{"formula": "hexagonal Rb2S2", "sg": "#189", "case": "Br_S defect, 4h site at (1/3, 2/3, 0.18), under growth conditions most favorable to the defect", "xc": "r2SCAN+rVV10 with HSE06 band edges", "formation energy for E_F in the middle of the band gap [eV]": 0.68}
{"formula": "orthorhombic Cu2GeSiO6", "sg": "#59", "xc": "r2SCAN+U", "heat of formation [eV/atom]": -1.8}
{"formula": "orthorhombic SrSnO3", "sg": "#63", "case": "Sr_i defect, at the defect's most favorable μ limit", "xc": "r2SCAN with HSE06 band edges", "remark": "further charges may be stable", "formation energy in the +2 charge state with the Fermi level at the valence band maximum [eV]": 2.36, "formation energy in the 0 charge state with the Fermi level at the valence band maximum [eV]": 9.55}
{"formula": "PdSi deposited on Si (001), with Sr segregated at the interface", "xc": "r2SCAN", "γ_int [J m⁻²]": 0.74}
{"formula": "monoclinic BiAs2GaSe2Te4", "sg": "#6", "xc": "r2SCAN+rVV10", "heat of formation [eV/atom]": -0.1}
{"formula": "tetragonal CaZn4Ge3", "sg": "#123", "xc": "r2SCAN", "mean Bader atomic volume of calcium [Å^3]": 14.6, "mean Bader atomic volume of zinc [Å^3]": 16.0, "mean Bader atomic volume of germanium [Å^3]": 23.4}
{"formula": "MnGa2I6Cl2", "sg": "C2/m", "xc": "r2SCAN+U+rVV10", "m_e* at 5° from the (100) plane normal [m0]": 0.52, "effective electron mass in the b direction [m0]": 0.68, "electron effective mass at 5° from the c axis [m0]": 1.8}
{"formula": "monoclinic CaMoO4", "sg": "#12", "case": "(001) slab, O-terminated, with Mo beneath, from the bulk band edges", "xc": "HSE06", "CBM depth below vacuum [eV]": 3.5}
{"formula": "cubic Y12Ni6Pb", "sg": "#204", "xc": "r2SCAN", "net spin moment [μB per atom]": 0.1}
{"formula": "hexagonal V4SnC2Se", "sg": "#187", "xc": "r2SCAN", "elastic stiffness constant C11 [GPa]": 272, "elastic stiffness constant C12 [GPa]": 94.4, "elastic stiffness constant C13 [GPa]": 95.8, "elastic stiffness constant C33 [GPa]": 272, "elastic stiffness constant C44 [GPa]": 81.3}
{"formula": "orthorhombic Ca2VO4Cl", "sg": "#57", "case": "La_Ca defect, Wyckoff 4d, x = 0.36, y = 0.53, z = 0.25, most favourable chemical potentials for this defect", "xc": "r2SCAN with HSE06 band edges", "remark": "further charges may be stable", "formation energy for E_F in the middle of the band gap [eV]": -0.78}
{"formula": "Ti4Mo", "sg": "I4/m", "xc": "PBEsol", "density ρ [g/cm3]": 5.89, "formation energy ΔE_cp relative to the most competing phases [meV atom⁻¹]": 21, "Fermi-level density of states [per eV per atom]": 1.60}
{"formula": "BaZrO3 (110) on top of CdSnAs2 (110)", "xc": "r2SCAN+rVV10", "work of interfacial separation [J m⁻²]": 1.12, "minimum interfacial distance [Å]": 2.08, "interface dipole [eV]": -1.27}
{"formula": "double perovskite Tb2NiMnO6", "xc": "r2SCAN+U", "average spin moment m_s per Ni site including the moments it induces [μ_B]": 2, "average spin moment m_s per Mn site including the moments it induces [μ_B]": 3}
{"formula": "SbP2O6", "sg": "Cmcm", "xc": "r2SCAN", "light transmittance τ_v of a 10 nm layer [%]": 98, "width of the hyperbolic region [eV]": 1.33, "average interband ε₂ between 800 and 2500 nm": 0.01}
{"formula": "LaPt2 (111) on top of Ge4As2Te7 (0001)", "xc": "r2SCAN+rVV10", "minimum interfacial distance [Å]": 2.49}